Calculated properties

compound	space group	case	method	work function [eV]
Co3 La4 Mn1 O12	#2	(001) facet, outermost layer O, subsurface La2O	r²SCAN	2.49